r²SCAN gives MoRhP (No. 62) a bulk modulus K of 254 GPa.

r²SCAN predicts that CaNi2AsP (I4mm) has a bulk modulus K of 104 GPa.

r²SCAN+rVV10 gives K3Au3I8 (No. 15) a bulk modulus K of 16 GPa.

GGA-PBEsol gives Pd6CuZn2 (Fmmm) a bulk modulus K of 183 GPa.

r²SCAN gives CrNiP2 (No. 26) a bulk modulus K of 143 GPa.

r²SCAN gives ScVRh2Sb2 (No. 31) a bulk modulus K of 141 GPa.

GGA-PBEsol gives MgLa2 (No. 139) a bulk modulus K of 31 GPa.

PET-OMat-S (machine-learned potential) predicts that Ga7N3Sb2As2 (P1) has a bulk modulus K of 78 GPa.

r²SCAN predicts that Ni5GeAs (No. 123) has a bulk modulus K of 192 GPa.

r²SCAN predicts that CuCrZrS4 (P2/m) has a bulk modulus K of 73 GPa.

r²SCAN predicts that U2Pd2In (No. 127) has a bulk modulus K of 91 GPa.

r²SCAN predicts that MoIrAu (No. 11) has a bulk modulus K of 270 GPa.

r²SCAN gives Mg2ScNbO6 (No. 146) a bulk modulus K of 168 GPa.

r²SCAN predicts that ScMg2Cu (No. 63) has a bulk modulus K of 60 GPa.

r²SCAN predicts that BaSm2ZnO5 (No. 62) has a bulk modulus K of 132 GPa.

r²SCAN gives TcOsB4 (No. 187) a bulk modulus K of 338 GPa.

r²SCAN predicts that HgSb2O6 (No. 162) has a bulk modulus K of 123 GPa.

r²SCAN+rVV10 gives AgCuGe2Te4 (Fmm2) a bulk modulus K of 39 GPa.

r²SCAN gives Sc3AsSe2 (No. 71) a bulk modulus K of 87 GPa.

r²SCAN gives BiScO3 (No. 161) a bulk modulus K of 84 GPa.

r²SCAN+rVV10 predicts that Bi6CdTe4 (No. 166) has a bulk modulus K of 36 GPa.

r²SCAN predicts that In3SeS3 (No. 217) has a bulk modulus K of 54 GPa.

r²SCAN predicts that MgCrSn4 (No. 140) has a bulk modulus K of 52 GPa.

LDA gives Ti3SiN (No. 63) a bulk modulus K of 201 GPa.